First-principles data

BBr3 (P63/m), at 3 GPa
functional: HSE06+BSE
binding energy E_bind of the lowest momentum-direct exciton: 1.740 eV
lowest optically allowed excitonic transition energy: 4.275 eV
n_BSE(589 nm): 2.074

InGa3Se3S (Pm), sheet, 1 layer
functional: HSE06+BSE
binding energy E_bind of the lowest momentum-direct exciton: 0.568 eV
lowest optically allowed excitonic transition energy: 2.317 eV

carbon diselenide (P42/mnm)
functional: HSE06+BSE
binding energy E_bind of the lowest momentum-direct exciton: 2.230 eV
lowest optically allowed excitonic transition energy: 2.618 eV

LuNbO4 (P2/c)
functional: HSE06+BSE
remark: doubtful
binding energy E_bind of the lowest momentum-direct exciton: 0.921 eV
n_BSE(589 nm): 2.269